Calculated properties

hybrid DFT (HSE06) run on lithium molybdate (R-3) finished: magnetic moment = 0.00 μB/formula unit
r2SCAN+rVV10 run on La2Bi (I4/mmm) finished: magnetic moment = 0.94 μB/formula unit
DFT (r2SCAN) run on Rb2Nb3F9 (C2/m) finished: magnetic moment = 0.00 μB/formula unit
r2SCAN+rVV10 run on Ag3VS4 (I-42m) finished: magnetic moment = 0.00 μB/formula unit